Simulation summary

zinc-blende beryllium selenide(211) slab, a half layer of BeSe termination above BeSe, from the bulk band edges by r²SCAN -> surface electron affinity 2.76 eV
silver orthosilicate(100) slab [P4_2/n, no. 86], Ag (out of AgO) termination above O (out of AgO), Ag, O, Si, O, Ag, AgO, AgO and Ag, from the bulk band edges by r²SCAN -> surface electron affinity 4.34 eV